DFT results

formula, space group, theory, result
ScSiTe3, P-31m, r²SCAN+rVV10, molar heat capacity at constant volume at 50 K 49.5 J/(mol K); molar heat capacity at constant volume at 100 K 83.0 J/(mol K); molar heat capacity at constant volume at 200 K 108.0 J/(mol K); molar heat capacity at constant volume at 298 K 116.0 J/(mol K); molar heat capacity at constant volume at 600 K 122.5 J/(mol K); molar heat capacity at constant volume at 1000 K 124.0 J/(mol K)
Ca2MgAu3Zn4, P-4m2, r2SCAN meta-GGA, energy above the ground-state hull 52 meV per atom; cohesive energy (E_coh) 2.70 eV/atom; Fermi-level density of states 0.42 per eV per atom; γ_band 9.9 mJ/(mol K²); density 7.96 g/cm^3; formation energy with SOC -0.505 eV/atom